Task: estimate the HSE06 result for rhombohedral CuN₂Nb in #166.
Answer: volume 12.3 Å³ per atom

Task: estimate the r²SCAN linear response result for tetragonal FeO₆OsSr₂ in #83.
Answer: Curie-Weiss temperature by linear response -600 K

Q: What does LDA give for triclinic GeHfN₄O₂Si₂ in #1?
A: The hole mass (harmonic mean over directions) is 2.148 m_e and the energy of mixing from GeSiN2O and HfSiN2O in the Cc structure is 36.62 meV/atom.

Q: What does r²SCAN+rVV10 give for the (001) surface plane of tetragonal BaN₂Zr in #129?
A: The surface energy is 0.75 J/m².